Task: estimate the MACE-MPA-0+D3(BJ) (machine-learned potential) result for monoclinic TiGeN₂O (Cc).
Answer: unit-cell volume 302.7 Å³, number of formula units Z 4 and volume per atom 15.14 Å³

Q: What does r2SCAN+rVV10 give for tetragonal NbTl₂CsS₄ (I4̄2m)?
A: The volume of the unit cell is 488.3 Å³, the number of atoms in the cell is 16 and the volume per atom is 30.52 Å³.

Task: estimate the EAM (force field) result for monoclinic AlAu₃Pd₃Ni (C2/c) (remark: doubtful: it relaxed to a cell whose proportions differ from the given one's by over 8%).
Answer: unit-cell volume (Z = 4) 493.8 Å³ and volume per atom 15.43 Å³

Task: estimate the SOGGA11 result for monoclinic ZnNiRhCa₂ (Cm).
Answer: unit-cell volume (Z = 2) 215.1 Å³